PBEsol+DMFT run on NiAu, (001) film, about 14 Å thick finished: linear specific heat coefficient γ = 19.760 mJ/(mol K²)
PBEsol+DMFT run on AlCoHfIr in I-4m2 finished: linear specific heat coefficient γ = 20.300 mJ/(mol K²)
PBEsol, quasi-harmonic to first order, at constant pressure, with the electrons' part, if any run on AlSc2 in P63/mmc finished: heat capacity at constant pressure at 300 K by PBEsol = 72.9 J/(mol K)
PBEsol+DMFT run on Sc4Co2Au in R-3m, (0001) surface, 7.1 Å film finished: linear specific heat coefficient γ = 16.604 mJ/(mol K²)
r2SCAN+rVV10 run on Ba3La3Te8Y in R-3m finished: formation energy relative to the convex hull = 41 meV per atom, atomization energy per atom = 4.82 eV/atom, density of states at the Fermi level = 0.36 per eV per atom, unrenormalized Sommerfeld coefficient γ0 = 12.6 mJ/(mol K²), mass density = 5.45 g/cm³, formation energy per atom including spin-orbit coupling = -1.896 eV/atom
DFT-r2SCAN run on Cu10In7 in C2/m finished: formation energy relative to the convex hull = 0.0 meV per atom, atomization energy per atom = 3.33 eV/atom, density of states at the Fermi level = 0.22 per eV per atom, unrenormalized Sommerfeld coefficient γ0 = 8.7 mJ/(mol K²), mass density = 8.73 g/cm³
r2SCAN+U run on Sr5Mn5O13 in P4/m finished: lattice vibrational entropy at 50 K = 25 J/(mol K), lattice vibrational entropy at 100 K = 113 J/(mol K), lattice vibrational entropy at 200 K = 315 J/(mol K), lattice vibrational entropy at 298 K = 485 J/(mol K), lattice vibrational entropy at 600 K = 842 J/(mol K), lattice vibrational entropy at 1000 K = 1125 J/(mol K)
r2SCAN+rVV10 run on CTe2V2 in P-3m1 finished: formation energy relative to the convex hull = 150 meV per atom, atomization energy per atom = 4.95 eV/atom, density of states at the Fermi level = 0.41 per eV per atom, unrenormalized Sommerfeld coefficient γ0 = 4.75 mJ/(mol K²), mass density = 7.04 g/cm³, formation energy per atom including spin-orbit coupling = -0.425 eV/atom
PBEsol+DMFT run on YCo2SiP in I4mm finished: linear specific heat coefficient γ = 16.520 mJ/(mol K²)
DFT-r2SCAN run on AlNb2Pd in P4/mmm finished: formation energy relative to the convex hull = 87 meV per atom, atomization energy per atom = 5.52 eV/atom, density of states at the Fermi level = 0.61 per eV per atom, unrenormalized Sommerfeld coefficient γ0 = 5.72 mJ/(mol K²), mass density = 8.13 g/cm³
PBEsol+DMFT run on Al2CoFe in I4/mmm finished: linear specific heat coefficient γ = 10.008 mJ/(mol K²)
r2SCAN+rVV10, harmonic run on BeHg2Te3 in Cmc21 finished: upper-to-lower edge frequency ratio of the lowest phonon band gap (r2SCAN, 1 if no gap) = 2.67, vibrational zero-point energy at the r²SCAN level = 27.1 meV per atom, r2SCAN vibrational entropy at 298 K = 267.0 J/(mol K)
DFT-r2SCAN run on Al2La4S in C2/m finished: formation energy relative to the convex hull = 89 meV per atom, atomization energy per atom = 4.58 eV/atom, density of states at the Fermi level = 0.76 per eV per atom, unrenormalized Sommerfeld coefficient γ0 = 12.46 mJ/(mol K²), mass density = 4.97 g/cm³
DFT-r2SCAN run on A-type thulium oxyorthosilicate (Tm2SiO5) finished: CV,m at 50 K = 24.0 J/(mol K), CV,m at 100 K = 60.8 J/(mol K), CV,m at 200 K = 113.6 J/(mol K), CV,m at 298 K = 143.2 J/(mol K), CV,m at 600 K = 180.0 J/(mol K), CV,m at 1000 K = 192.0 J/(mol K)
DFT-r2SCAN run on Ba2NiCuP2 in P-6m2 finished: formation energy relative to the convex hull = 86 meV per atom, atomization energy per atom = 4.10 eV/atom, density of states at the Fermi level = 0.33 per eV per atom, unrenormalized Sommerfeld coefficient γ0 = 4.62 mJ/(mol K²), mass density = 5.60 g/cm³
DFT-r2SCAN run on LiN2P in I-42d finished: lattice vibrational entropy at 50 K = 0.4 J/(mol K), lattice vibrational entropy at 100 K = 4.4 J/(mol K), lattice vibrational entropy at 200 K = 20.4 J/(mol K), lattice vibrational entropy at 298 K = 39.2 J/(mol K), lattice vibrational entropy at 600 K = 89.2 J/(mol K), lattice vibrational entropy at 1000 K = 134.4 J/(mol K)
r2SCAN+rVV10 run on V2O5 (vanadium(V) oxide) in Pnma finished: CV,m at 50 K = 29.4 J/(mol K), CV,m at 100 K = 60.9 J/(mol K), CV,m at 200 K = 100.1 J/(mol K), CV,m at 298 K = 123.2 J/(mol K), CV,m at 600 K = 155.4 J/(mol K), CV,m at 1000 K = 166.6 J/(mol K) [expt.: V2O5 (Pmmn): heat capacity 31 cal/(mol K) (298 K)]
DFT-r2SCAN run on Ag2MgZn2 in P4/mbm finished: formation energy relative to the convex hull = 47 meV per atom, atomization energy per atom = 2.15 eV/atom, density of states at the Fermi level = 0.20 per eV per atom, unrenormalized Sommerfeld coefficient γ0 = 2.40 mJ/(mol K²), mass density = 7.39 g/cm³
DFT-r2SCAN run on AuBiCa4 in P21/m finished: formation energy relative to the convex hull = 89 meV per atom, atomization energy per atom = 3.04 eV/atom, density of states at the Fermi level = 0.34 per eV per atom, unrenormalized Sommerfeld coefficient γ0 = 4.86 mJ/(mol K²), mass density = 5.08 g/cm³, formation energy per atom including spin-orbit coupling = -0.701 eV/atom
r2SCAN+rVV10 run on Nb2PdTe6 in C2/m finished: formation energy relative to the convex hull = 9 meV per atom, atomization energy per atom = 4.14 eV/atom, density of states at the Fermi level = 0.25 per eV per atom, unrenormalized Sommerfeld coefficient γ0 = 5.22 mJ/(mol K²), mass density = 7.15 g/cm³, formation energy per atom including spin-orbit coupling = -0.469 eV/atom
PBEsol+DMFT run on AlSeTi in P4/nmm, on the lattice of ZrAlSe finished: linear specific heat coefficient γ = 5.853 mJ/(mol K²)
r2SCAN, harmonic run on AlVO4-type aluminium phosphate (AlPO4) in P-1 finished: upper-to-lower edge frequency ratio of the lowest phonon band gap (r2SCAN, 1 if no gap) = 1.17, vibrational zero-point energy at the r²SCAN level = 103.4 meV per atom, r2SCAN vibrational entropy at 298 K = 71.4 J/(mol K) [expt.: AlPO4 (hexagonal, P3121): standard entropy 90.8 J/(mol K) (298 K)]
DFT-r2SCAN run on Ag2CLa8Ru in P-1 finished: formation energy relative to the convex hull = 53 meV per atom, atomization energy per atom = 4.45 eV/atom, density of states at the Fermi level = 0.88 per eV per atom, unrenormalized Sommerfeld coefficient γ0 = 25.0 mJ/(mol K²), mass density = 6.46 g/cm³
r2SCAN+rVV10 run on amorphous Se41Ge32Sb27 (remark: a learned potential made the glass) finished: vibrational entropy at 300 K = 5.04 k_B per atom, ZPVE = 24.6 meV per atom
DFT-PBEsol run on chalcopyrite magnesium silicon phosphide (MgSiP2) in I-42d finished: lowest optical-branch frequency at the BZ center (negative for an imaginary mode) = 114.7 cm^-1, mean linear thermal expansivity at 300 K = 1.669 ×10⁻⁶ K⁻¹, Grüneisen parameter at 300 K = 0.221, Cp (300 K) = 83.44 J/(mol K), third-law entropy at 298.15 K = 92.04 J/(mol K)
DFT-r2SCAN run on ORhSc3 in Cmcm finished: formation energy relative to the convex hull = 24 meV per atom, atomization energy per atom = 5.78 eV/atom, density of states at the Fermi level = 0.80 per eV per atom, unrenormalized Sommerfeld coefficient γ0 = 9.45 mJ/(mol K²), mass density = 5.24 g/cm³
r2SCAN+rVV10 run on As5MgSn4 in P3m1 finished: formation energy relative to the convex hull = 105 meV per atom, atomization energy per atom = 3.21 eV/atom, density of states at the Fermi level = 0.12 per eV per atom, unrenormalized Sommerfeld coefficient γ0 = 2.7 mJ/(mol K²), mass density = 4.73 g/cm³, formation energy per atom including spin-orbit coupling = -0.109 eV/atom
DFT-r2SCAN run on L21 HfRu2Sn finished: formation energy relative to the convex hull = 0.0 meV per atom, atomization energy per atom = 6.24 eV/atom, density of states at the Fermi level = 0.03 per eV per atom, unrenormalized Sommerfeld coefficient γ0 = 0.32 mJ/(mol K²), mass density = 12.63 g/cm³, formation energy per atom including spin-orbit coupling = -0.685 eV/atom
DFT-r2SCAN run on monoclinic Pt3Si finished: formation energy relative to the convex hull = 46 meV per atom, atomization energy per atom = 5.96 eV/atom, density of states at the Fermi level = 0.16 per eV per atom, unrenormalized Sommerfeld coefficient γ0 = 1.52 mJ/(mol K²), mass density = 17.1 g/cm³, formation energy per atom including spin-orbit coupling = -0.495 eV/atom [expt.: density 17.56 g/cm³ (α, low-temperature, GePt3 type); Pt3Si (phase not stated): formation enthalpy -210.9 kJ/mol]
PBEsol+DMFT run on Ga2MgRu in P21/c finished: linear specific heat coefficient γ = 3.012 mJ/(mol K²)
r2SCAN+rVV10, harmonic, at constant volume run on Mo2O8Sn in C2/m finished: harmonic heat capacity CV at 298 K (r2SCAN) = 200 J/(mol K)
DFT-r2SCAN run on AgCd2Ce in Fm-3m finished: formation energy relative to the convex hull = 65 meV per atom, atomization energy per atom = 2.47 eV/atom, density of states at the Fermi level = 0.46 per eV per atom, unrenormalized Sommerfeld coefficient γ0 = 4.32 mJ/(mol K²), mass density = 8.40 g/cm³